Simulation summary

Within r2SCAN, VSi in P2₁3, cubic is found to have a unit cell volume of 104.6 Å³, a number of atoms in the cell of 8 and a volume per atom of 13.07 Å³.